First-principles data

formula, space group, theory, remark, bulk over shear modulus, longitudinal sound speed [km/s], transverse sound speed [km/s], mean sound speed [km/s], Debye temperature [K], minimum lattice thermal conductivity [W/(m K)]
Sr2RhIrO8, No. 2, r2SCAN meta-GGA, -, 1.82, 4.59, 2.59, 2.88, 351, 0.91
CaZnOS, No. 186, r2SCAN meta-GGA, -, 2.07, 5.90, 3.20, 3.57, 411, 1.0
MnRuIr6, No. 187, r2SCAN meta-GGA, "metallic, and in good metals electrons carry most of the heat", 2.06, 5.26, 2.86, 3.19, 394, 1.1
CrRh2O6, No. 136, r2SCAN meta-GGA, "metallic, and in good metals electrons carry most of the heat", 2.43, 7.77, 4.00, 4.48, 618, 1.9
Ba2PdTeO6, C2/m, r2SCAN meta-GGA, -, 3.18, 4.68, 2.20, 2.48, 299, 0.83
La4PtSe2S, P2/m, r2SCAN+rVV10, "metallic, and in good metals electrons carry most of the heat", 2.23, 4.05, 2.15, 2.40, 236, 0.51
HfFe6Ge6, No. 191, r2SCAN meta-GGA, "metallic, and in good metals electrons carry most of the heat", 1.64, 5.47, 3.17, 3.52, 437, 1.1
Ca4Mg4Fe3H22, No. 215, r2SCAN meta-GGA, -, 1.38, 7.14, 4.34, 4.79, 690, 2.1
Fe5O8, No. 12, r2SCAN+U, -, 2.90, 6.64, 3.23, 3.62, 488, 1.5
Sc2MgCu3, No. 164, r2SCAN meta-GGA, "metallic, and in good metals electrons carry most of the heat", 2.08, 5.33, 2.88, 3.22, 378, 0.96
MnFeP2, Pmc21, r2SCAN meta-GGA, "metallic, and in good metals electrons carry most of the heat", 1.16, 7.25, 4.60, 5.06, 661, 1.8
Ag6S2F3, P-1, r2SCAN meta-GGA, "metallic, and in good metals electrons carry most of the heat", 5.79, 3.12, 1.17, 1.33, 153, 0.46
CaLaMg2Co, No. 123, r2SCAN meta-GGA, "metallic, and in good metals electrons carry most of the heat", 1.53, 4.39, 2.59, 2.87, 284, 0.59
C10H8O6Zn, No. 15, r2SCAN+rVV10, -, 2.42, 3.43, 1.77, 1.98, 274, 0.84
CsSb(PO4)2, No. 147, r2SCAN meta-GGA, -, 1.15, 4.27, 2.71, 2.98, 354, 0.86
SmNi4Sn2, No. 140, r2SCAN meta-GGA, "metallic, and in good metals electrons carry most of the heat", 3.97, 4.47, 1.94, 2.19, 258, 0.72
Sr2CaAl9, No. 166, r2SCAN meta-GGA, "metallic, and in good metals electrons carry most of the heat", 1.65, 5.98, 3.46, 3.84, 411, 0.93
YbCo2Ge2, No. 139, r2SCAN meta-GGA, "metallic, and in good metals electrons carry most of the heat", 1.33, 4.63, 2.84, 3.13, 374, 0.92
fergusonite SmNbO4, -, r2SCAN meta-GGA, -, 2.45, 5.73, 2.95, 3.30, 418, 1.2
Zn2SiF8, C2/m, r2SCAN meta-GGA, -, 2.77, 5.41, 2.67, 3.00, 404, 1.2
V5Ge3, No. 140, r2SCAN meta-GGA, "metallic, and in good metals electrons carry most of the heat", 1.26, 6.45, 4.00, 4.41, 547, 1.4
Ti5Al, No. 189, r2SCAN meta-GGA, "metallic, and in good metals electrons carry most of the heat", 1.78, 6.94, 3.94, 4.38, 508, 1.3
Ca2TiWO6, No. 14, r2SCAN+U, -, 2.15, 7.21, 3.86, 4.31, 567, 1.6
SbSiSe3, No. 148, r2SCAN+rVV10, -, 1.96, 3.17, 1.75, 1.95, 195, 0.42